- Pt2Ni3B2 (space group C2/m), (110) surface, 8.4 Å film: r2SCAN mean nearest-neighbour (NN) spacing 2.032 Å, slab thickness between the outermost nuclei 7.281 Å, separation of the closest pair of atoms 1.945 Å
- L10 VRh, +1.12% [110]/[001] shear strain: r2SCAN mean nearest-neighbour (NN) spacing 2.627 Å, minimum first-shell coordination distance d_min of Rh 2.627 Å, longest Rh–X distance (X = first-shell neighbor) 2.719 Å
- monoclinic Nb4Au (space group C2/m, no. 12), (100)-oriented surface, 13.4-Å-thick slab: r2SCAN mean nearest-neighbour (NN) spacing 2.744 Å, slab thickness between the outermost nuclei 12.16 Å, separation of the closest pair of atoms 2.744 Å
- orthorhombic Zr3Mo13 (space group Amm2, no. 38), at the lattice parameters of V3Mo13: r2SCAN mean nearest-neighbour (NN) spacing 2.663 Å, mean radius of the first coordination shell around the zirconium site 2.799 Å
- rhombohedral Sn2AsS (space group R-3m, no. 166), ε = -3.6% along [11-20], all other strain components zero: PBEsol mean nearest-neighbour (NN) spacing 2.804 Å, minimum first-shell coordination distance d_min of Sn 2.802 Å, longest Sn–X distance (X = first-shell neighbor) 2.885 Å
- PtAgNi2Al4 (space group Amm2), on the lattice of PtCoNi2Al4: r2SCAN mean nearest-neighbour (NN) spacing 2.491 Å, Ag-site bond length averaged over the 8 nearest neighbours 2.604 Å
- rhombohedral Ta2W3Ti2 (space group R-3m, no. 166), at the lattice parameters of Ta2W3Mo2: r2SCAN mean nearest-neighbour (NN) spacing 2.750 Å, Ti-site bond length averaged over the 8 nearest neighbours 2.772 Å
- orthorhombic YPdGe2 (space group Cmcm, no. 63), (001)-oriented surface, 6.4-Å-thick slab: r2SCAN mean nearest-neighbour (NN) spacing 2.627 Å, slab thickness between the outermost nuclei 4.467 Å, separation of the closest pair of atoms 2.466 Å
- monoclinic Hg3BiClI2 (space group Pm, no. 6), at the lattice parameters of Cd3BiClI2: r2SCAN mean nearest-neighbour (NN) spacing 2.753 Å, Hg-site bond length averaged over the 4 nearest neighbours 2.910 Å
- tetragonal RuS (ruthenium monosulfide) (space group P4/nmm, no. 129), 2D form, 2-layer slab: r2SCAN+D3(BJ) mean nearest-neighbour (NN) spacing 2.288 Å, distance between the outermost atomic planes 7.344 Å, average spacing between neighboring layers 4.877 Å
- tetragonal Zr6MoRh (space group I4/mmm, no. 139), (100)-oriented surface, 7.0-Å-thick slab: r2SCAN mean nearest-neighbour (NN) spacing 2.820 Å, slab thickness between the outermost nuclei 4.623 Å, separation of the closest pair of atoms 2.719 Å
- In2GaBNP3 (space group P1), +2% biaxial strain in the (010) plane, other dimensions held: HSE06 mean nearest-neighbour (NN) spacing 1.986 Å, minimum first-shell coordination distance d_min of In 2.249 Å, longest In–X distance (X = first-shell neighbor) 2.701 Å
- orthorhombic In3Ga2PSb4 (space group Imm2, no. 44), (100)-oriented surface, 6.6-Å-thick slab: r2SCAN mean nearest-neighbour (NN) spacing 2.657 Å, slab thickness between the outermost nuclei 5.191 Å, separation of the closest pair of atoms 2.353 Å
- orthorhombic MgHg2SeTe2 (space group Immm, no. 71), at the lattice parameters of MgCd2SeTe2: PBEsol mean nearest-neighbour (NN) spacing 2.867 Å, Hg-site bond length averaged over the 6 nearest neighbours 2.943 Å
- monoclinic Sc2Se3 (scandium(III) selenide) (space group C2/c, no. 15), at the lattice parameters of Sc2S3: r2SCAN mean nearest-neighbour (NN) spacing 2.599 Å, Se-site bond length averaged over the 4 nearest neighbours 2.618 Å
- monoclinic CsInBr2 (space group C2/c, no. 15), (001)-oriented surface, 13.3-Å-thick slab: PBEsol mean nearest-neighbour (NN) spacing 3.082 Å, slab thickness between the outermost nuclei 10.22 Å, separation of the closest pair of atoms 2.889 Å
- hexagonal La3CrAl3Ge2 (space group P-62m, no. 189), (10-10)-oriented surface, 18.6-Å-thick slab: r2SCAN mean nearest-neighbour (NN) spacing 2.847 Å, slab thickness between the outermost nuclei 17.73 Å, separation of the closest pair of atoms 2.686 Å
- orthorhombic La2TaN3O (space group Immm, no. 71), (100)-oriented surface, 9.9-Å-thick slab: HSE06 mean nearest-neighbour (NN) spacing 2.135 Å, slab thickness between the outermost nuclei 8.341 Å, separation of the closest pair of atoms 1.948 Å
- cubic Y2C (diyttrium carbide) (space group Fd-3m, no. 227), (001)-oriented surface, 7.7-Å-thick slab: r2SCAN mean nearest-neighbour (NN) spacing 2.407 Å, slab thickness between the outermost nuclei 5.298 Å, separation of the closest pair of atoms 2.387 Å
- tetragonal Ru3PtNiAl5 (space group P4mm, no. 99), +4.5% [001]/[100] shear strain: r2SCAN mean nearest-neighbour (NN) spacing 2.519 Å, minimum first-shell coordination distance d_min of Pt 2.612 Å, longest Pt–X distance (X = first-shell neighbor) 3.004 Å
- monoclinic Cu4Cd2Ge2SeSTe6 (space group Cm, no. 8), +3% (001) biaxial strain, out-of-plane dimension fixed: PBEsol mean nearest-neighbour (NN) spacing 2.501 Å, minimum first-shell coordination distance d_min of Se 2.450 Å, longest Se–X distance (X = first-shell neighbor) 2.696 Å
- Li4CaBi2 (space group R-3m), on the lattice of Li4CaSb2: PBEsol mean nearest-neighbour (NN) spacing 2.812 Å, Bi-site bond length averaged over the 10 nearest neighbours 2.976 Å
- monoclinic PdNb2Se6 (space group C2/m, no. 12), +1.5% (100) biaxial strain, out-of-plane dimension fixed: r2SCAN+D3(BJ) mean nearest-neighbour (NN) spacing 2.553 Å, minimum first-shell coordination distance d_min of Nb 2.584 Å, longest Nb–X distance (X = first-shell neighbor) 2.650 Å
- ilmenite-type ZnGeO3 (space group R-3), +1.5% shear strain between [1-100] and [0001]: HSE06 mean nearest-neighbour (NN) spacing 1.894 Å, minimum first-shell coordination distance d_min of Zn 1.998 Å, longest Zn–X distance (X = first-shell neighbor) 2.010 Å